DFT results

Crystal, Space group, Case, Method, Remark, Result
NiAuIn2, P4/mmm, at 10 GPa, PBEsol, -, lowest zone-center optical phonon frequency (negative if imaginary) 67.85 1/cm
Al3N2P, Cmc2_1, -, PBEsol, -, bulk modulus B 152 GPa
GaTaO4, F-43m, -, MACE-MPA-0+D3(BJ) (machine-learned potential), -, lowest zone-center optical phonon frequency (negative if imaginary) -39.70 1/cm
SbSeO, C2, "freestanding sheet, 2-layer", rVV10, -, cleaving energy 0.5 J m-2
"amorphous Si–La–O (23.3 at.% Si, 12 at.% La and 64.7 at.% O)", -, -, r²SCAN, a learned potential made the glass, energy of formation -3.209 eV per atom
La2SF4, P42/mnm, -, r2SCAN shifted to the HSE06 gap, -, zero-frequency electronic refractive index 1.92; ion-clamped dielectric constant 3.70; refractive index at a wavelength of 589 nm 1.96; birefringence in the long-wavelength limit 0.018; birefringence Δn at 589 nm 0.021; Abbe number 34
Zr3GaCN, P-3m1, -, r²SCAN, "metallic, and in good metals electrons carry most of the heat", B/G 1.52; longitudinal speed of sound 6.81 km/s; transverse wave speed cT 4.03 km/s; mean sound speed 4.46 km/s; Debye temperature (ΘD) 536 K; minimum phonon thermal conductivity 1.3 W/mK
IBrCl2, P-1, at 8 GPa, HSE06+D3, -, lowest zone-center optical phonon frequency (negative if imaginary) 61.46 1/cm